Simulation summary

wurtzite cadmium(II) oxide by PBEsol -> cell volume (4 atoms) 64.19 Å³
Ta-Sn-Pb compound Ta6SnPb [Pm-3] by r²SCAN+rVV10 -> volume of the conventional unit cell (8 atoms) 150.0 Å³
Hf6AlSiC4 [P-6m2] by PBE -> cell volume (Z = 1) 179.9 Å³
CsCl-type lead(II) selenide by rev-vdW-DF2 -> cell volume 52.86 Å³, number of atoms in the cell 2
InGa3N2As2 [R3m] by LDA -> unit-cell volume (hexagonal axes, 24 atoms) 417.4 Å³
ReGa2Ge (rhenium gallium germanide) [P42nm] by PBE -> unit cell volume 299.2 Å³, number of formula units Z 4
La3ZnAlSeS6 [P63] by r²SCAN+rVV10 -> unit cell volume (Z = 2) 562.8 Å³, volume per atom 23.45 Å³
La6As2Te3Se [C2/m] by r²SCAN+rVV10 -> unit cell volume 751.4 Å³, number of atoms in the cell 24, volume per atom 31.31 Å³
Bi2Ga4O9 (bismuth gallium oxide) [Pbam] by r2SCAN -> unit cell volume (Z = 2) 392.7 Å³
ZnPt(CN)4 [P-42m] by r2SCAN -> cell volume (Z = 1) 160.8 Å³
LiYCdCl6 (lithium yttrium cadmium chloride) [P-31c] by r²SCAN+rVV10 -> volume of the conventional unit cell (Z = 2) 434.9 Å³
Ir3Si2 (iridium silicide) [C2/m] by r2SCAN -> volume of the conventional unit cell 141.1 Å³, number of formula units Z 2
Ti [Fm-3m] by AM05 -> unit cell volume (4 atoms) 67.30 Å³
GeSiC2 [Pmm2] by TPSS -> unit cell volume 47.17 Å³, number of formula units Z 1
C5H7Br2N5 [Pnma] by rVV10 -> unit cell volume 885.4 Å³, number of formula units Z 4
Sc2Hf3TaN6 (scandium hafnium tantalum nitride) [C2/m] by r2SCAN -> conventional cell volume (Z = 2) 270.5 Å³, volume per atom 11.27 Å³
ordered ZnS0.875Se0.125 [P3m1] by PW91 -> unit cell volume 326.1 Å³, number of atoms in the cell 16
Ag2Ga2Se3Te [R3m] by rVV10 -> unit cell volume (hexagonal axes) 670.4 Å³, number of formula units Z 3, volume per atom 27.93 Å³
Ba2LaBiSe2 (barium lanthanum bismuth selenide) [I4/mmm] by PBE -> conventional cell volume 442.1 Å³, number of atoms in the cell 12
Sc-V-Ni-Cu compound Sc2V2NiCu [P4/mmm] by PET-OMat-S (machine-learned potential) -> unit-cell volume 94.86 Å³, number of atoms in the cell 6
SnMoS4 (tin molybdenum sulfide) [P-6m2] by PBE+D3(BJ) -> unit cell volume (6 atoms) 116.6 Å³
SrNi2O6 (strontium nickel oxide) [P-31m] by r2SCAN -> cell volume V 110.1 Å³, number of formula units Z 1
metaboric acid [Pna21] by r2SCAN -> volume of the conventional unit cell 110.2 Å³, number of atoms in the cell 16
zinc-blende ZnO by Tersoff (force field) -> volume of the unit cell 94.35 Å³, number of atoms in the cell 8